Computed values

CaAgBr4 (space group P2_1/c) by r²SCAN+rVV10 → electron mass within layers 23 m_e, electron density of states mass 18 m_e, effective density of conduction states at 300 K 1.9e+21 per cm³, distance to the next conduction band of its spin 0.00 eV, hole mass 5.6 m_e, hole mass within layers 4.6 m_e
Cd2SnBr6 (space group C2/m) by r²SCAN+rVV10 → electron mass within layers 0.53 m_e, electron density of states mass 0.60 m_e, effective density of conduction states at 300 K 1.2e+19 per cm³, distance to the next conduction band 0.49 eV, hole mass 1.4 m_e, hole mass within layers 1.6 m_e
TiBr3 (titanium tribromide) (space group P-1) by r²SCAN+U+rVV10 → electron mass within layers 3.5 m_e, electron density of states mass 4.0 m_e, effective density of conduction states at 300 K 2e+20 per cm³, distance to the next conduction band of its spin 0.03 eV, distance to the conduction bottom of the other spin 0.60 eV, hole mass 9.6 m_e
AlOBr (aluminum oxybromide) (space group Pca2_1) by r²SCAN+rVV10 → electron mass within layers 0.41 m_e, electron density of states mass 0.41 m_e, effective density of conduction states at 300 K 6.5e+18 per cm³, distance to the next conduction band 2.45 eV, hole mass 1.5 m_e, hole mass within layers 1.1 m_e
LiH2At (space group Cmcm) by r²SCAN+rVV10 → electron mass within layers 0.40 m_e, electron density of states mass 0.90 m_e, effective density of conduction states at 300 K 2.1e+19 per cm³, distance to the next conduction band 0.41 eV, hole mass 1.5 m_e, hole mass within layers 2.2 m_e
C2H3CuN4S (space group P2_1/c) by r²SCAN+rVV10 → electron mass within layers 4.9 m_e, electron density of states mass 6.2 m_e, effective density of conduction states at 300 K 3.9e+20 per cm³, distance to the next conduction band 0.00 eV, hole mass 2.4 m_e, hole mass within layers 2.2 m_e
GdDySe2I2 (space group Pmm2) by r²SCAN+rVV10 → electron mass within layers 3.5 m_e, electron density of states mass 6.9 m_e, effective density of conduction states at 300 K 4.6e+20 per cm³, distance to the next conduction band of its spin 0.00 eV, hole mass 0.92 m_e, hole mass within layers 0.90 m_e
V3OF11 (space group P1) by r²SCAN+U+rVV10 → electron mass within layers 15 m_e, electron density of states mass 10 m_e, effective density of conduction states at 300 K 8e+20 per cm³, distance to the next conduction band of its spin 0.01 eV, distance to the conduction bottom of the other spin 0.09 eV, hole mass 8.4 m_e
BaMnSn2F8 (space group P-1) by r²SCAN+U+rVV10 → electron mass within layers 0.82 m_e, electron density of states mass 1.4 m_e, effective density of conduction states at 300 K 4e+19 per cm³, distance to the next conduction band of its spin 0.06 eV, hole mass 18 m_e, hole mass within layers 30 m_e
C4H20MnN4O18V6 (space group P-1) by r²SCAN+U+rVV10 → electron mass within layers 2.1 m_e, electron density of states mass 2.6 m_e, effective density of conduction states at 300 K 1e+20 per cm³, distance to the next conduction band of its spin 0.01 eV, distance to the conduction bottom of the other spin 0.06 eV, hole mass 15 m_e
TlMgPO4·6H2O (space group Pmn21) by r²SCAN+rVV10 → electron mass within layers 0.92 m_e, electron density of states mass 1.1 m_e, effective density of conduction states at 300 K 2.8e+19 per cm³, distance to the next conduction band 0.60 eV, hole mass 13 m_e, hole mass within layers 9.5 m_e
SrCl2·2H2O (space group C2/c) by r²SCAN+rVV10 → electron mass within layers 0.42 m_e, electron density of states mass 0.41 m_e, effective density of conduction states at 300 K 6.5e+18 per cm³, distance to the next conduction band 1.55 eV, hole mass 2.2 m_e, hole mass within layers 1.6 m_e